Simulation summary

Crystal & Symmetry & Case & Functional & Remark & Result \\
\hline
BAs & - & Ta migration by the interstitial mechanism, zinc-blende, charge +1 & RPA+ on HSE06's orbitals & HSE06's own value at that k-point differs by 0.32 eV from that with the cell's usual sampling, so the defect's levels disperse or its state differs; this method missed its lab check & migration barrier (in all three dimensions) 3.08 eV \\
Cd$_{2}$HgS$_{2}$Se & P3m1, #156 & - & r2SCAN & - & bulk modulus 57 GPa \\